Simulation summary

r²SCAN+rVV10 with HSE06 band edges gives the MoS2(0001) [R3m]/GaSe(0001) [P-6m2] heterointerface a band offset VBM(MoS2) − VBM(GaSe) of -0.327 eV and a band offset CBM(MoS2) − CBM(GaSe) of -0.697 eV. r²SCAN+rVV10 with HSE06 band edges predicts that Pmc21 InGaN2(100) [wurtzite (11-20)] on I41/amd CaCrO4(110) has a band offset VBM(InGaN2) − VBM(CaCrO4) of 2.72 eV and a band offset CBM(InGaN2) − CBM(CaCrO4) of 0.757 eV. r²SCAN+rVV10 with dielectric-dependent hybrid r²SCAN band edges gives I-42d MgGeAs2(100) on Fd-3m Ge(100), fit 2 (remark: this method missed its lab check) a band offset VBM(MgGeAs2) − VBM(Ge) of -0.50 eV and a band offset CBM(MgGeAs2) − CBM(Ge) of 0.57 eV. r²SCAN+rVV10 with dielectric-dependent hybrid r²SCAN band edges gives the Ga2AsP(100) [P-4m2] [zincblende (110)]/CuInSe2(110) [I-42d] heterointerface (remark: not checked against measurements) a band offset VBM(Ga2AsP) − VBM(CuInSe2) of -0.03 eV and a band offset CBM(Ga2AsP) − CBM(CuInSe2) of 1.04 eV. r²SCAN+rVV10 with HSE06 band edges gives the SiS2(110) [Ibam]/GeS(100) [Pnma] heterointerface a band offset VBM(SiS2) − VBM(GeS) of -1.88 eV and a band offset CBM(SiS2) − CBM(GeS) of 0.31 eV. r²SCAN+rVV10 predicts that the InGaAs2(112) [P-4m2] [zincblende (110)]/AlGaAs2(100) [P-4m2] [zincblende (110)] heterointerface, coincidence cell 3 (remark: not checked against measurements) has a band offset VBM(InGaAs2) − VBM(AlGaAs2) of 0.36 eV and a band offset CBM(InGaAs2) − CBM(AlGaAs2) of -0.77 eV. r²SCAN+rVV10 with HSE06 band edges predicts that I-42d AgAlTe2(101) on I41/a ZrGeO4(112) has a band offset VBM(AgAlTe2) − VBM(ZrGeO4) of 3.45 eV and a band offset CBM(AgAlTe2) − CBM(ZrGeO4) of -0.406 eV. r²SCAN+rVV10 with HSE06 band edges predicts that P21/c LaTaO4(100) on F-43m SiGe(110) has a band offset VBM(LaTaO4) − VBM(SiGe) of -3.85 eV and a band offset CBM(LaTaO4) − CBM(SiGe) of 0.14 eV. r²SCAN+rVV10 with HSE06 band edges gives the AlAs(110) [F-43m]/Bi2GeO5(100) [Cmc21] heterointerface a band offset VBM(AlAs) − VBM(Bi2GeO5) of 2.55 eV. r²SCAN+rVV10 with HSE06 band edges gives the Na2Te(111) [Fm-3m]/GeO2(101) [P42/mnm] heterointerface a band offset VBM(Na2Te) − VBM(GeO2) of 2.23 eV and a band offset CBM(Na2Te) − CBM(GeO2) of 1.20 eV. r²SCAN+rVV10 with HSE06 band edges gives R-3m Ge4As2Te7(0001) on F-43m BN(110) a band offset VBM(Ge4As2Te7) − VBM(BN) of 3.31 eV and a band offset CBM(Ge4As2Te7) − CBM(BN) of -2.31 eV. r²SCAN+rVV10 with HSE06 band edges gives the ZnSe(100) [F-43m]/NdS2(100) [P21/c] heterointerface (remark: 4f levels left out) a band offset VBM(ZnSe) − VBM(NdS2) of 0.406 eV and a band offset CBM(ZnSe) − CBM(NdS2) of 1.73 eV. r²SCAN+rVV10 with HSE06 band edges gives the KNdS2(0001) [R-3m]/MgI2(0001) [P-3m1] heterointerface (remark: 4f levels left out) a band offset VBM(KNdS2) − VBM(MgI2) of 3.56 eV and a band offset CBM(KNdS2) − CBM(MgI2) of 2.49 eV. r²SCAN+rVV10 with HSE06 band edges predicts that the NaTlO2(10-14) [R-3m]/BaTiO3(11-20) [R3m] heterointerface has a band offset VBM(NaTlO2) − VBM(BaTiO3) of -0.403 eV and a band offset CBM(NaTlO2) − CBM(BaTiO3) of -2.24 eV. r²SCAN+rVV10 with HSE06 band edges gives F-43m ZnSe(110) on P6322 SrTa4O11(11-20) a band offset VBM(ZnSe) − VBM(SrTa4O11) of 2.01 eV and a band offset CBM(ZnSe) − CBM(SrTa4O11) of -0.56 eV. r²SCAN+rVV10 with HSE06 band edges gives the Ba2HfS4(001) [I4/mmm]/ScAlN2(010) [Pmc21] [wurtzite (10-10)] heterointerface a band offset VBM(Ba2HfS4) − VBM(ScAlN2) of -0.84 eV and a band offset CBM(Ba2HfS4) − CBM(ScAlN2) of -3.43 eV. r²SCAN+rVV10 with HSE06 band edges predicts that the HgCdTe2(100) [P-4m2] [zincblende (110)]/ZnGeP2(110) [I-42d] heterointerface has a band offset VBM(HgCdTe2) − VBM(ZnGeP2) of 0.08 eV and a band offset CBM(HgCdTe2) − CBM(ZnGeP2) of -1.35 eV. r²SCAN+rVV10 with HSE06 band edges predicts that the Si(100) [Fd-3m]/AlInP2(112) [P-4m2] [zincblende (110)] heterointerface, coincidence cell 4 has a band offset VBM(Si) − VBM(AlInP2) of 0.449 eV and a band offset CBM(Si) − CBM(AlInP2) of -0.622 eV. r²SCAN+rVV10 with HSE06 band edges predicts that the MnPS3(001) [C2/m]/MoSe2(0001) [P63/mmc] heterointerface has a band offset VBM(MnPS3) − VBM(MoSe2) of -1.21 eV and a band offset CBM(MnPS3) − CBM(MoSe2) of 0.378 eV. r²SCAN+rVV10 with HSE06 band edges gives the RuP2(101) [Pnnm]/FeAs2(101) [Pnnm] heterointerface a band offset VBM(RuP2) − VBM(FeAs2) of 0.0315 eV and a band offset CBM(RuP2) − CBM(FeAs2) of -0.246 eV. r²SCAN+rVV10 with HSE06 band edges gives the Hf2N2S(01-11) [P-3m1]/CsGeI3(11-20) [R3m] heterointerface a band offset VBM(Hf2N2S) − VBM(CsGeI3) of 0.0256 eV and a band offset CBM(Hf2N2S) − CBM(CsGeI3) of 0.707 eV. r²SCAN+rVV10 with HSE06 band edges predicts that the Y3Al5O12(100) [Ia-3d]/SiSe2(010) [Ibam] heterointerface has a band offset VBM(Y3Al5O12) − VBM(SiSe2) of -1.02 eV and a band offset CBM(Y3Al5O12) − CBM(SiSe2) of 2.57 eV. r²SCAN+rVV10 with dielectric-dependent hybrid r²SCAN band edges gives the MgGeP2(110) [I-42d]/ZnSiAs2(110) [I-42d] heterointerface, coincidence cell 2 (remark: this method missed its lab check) a band offset VBM(MgGeP2) − VBM(ZnSiAs2) of -0.66 eV and a band offset CBM(MgGeP2) − CBM(ZnSiAs2) of -0.17 eV. r²SCAN+rVV10 with HSE06 band edges predicts that I-42d CuBSe2(101) on P-4m2 Ga2AsP(112) [zincblende (110)] has a band offset VBM(CuBSe2) − VBM(Ga2AsP) of 0.05 eV and a band offset CBM(CuBSe2) − CBM(Ga2AsP) of 0.64 eV.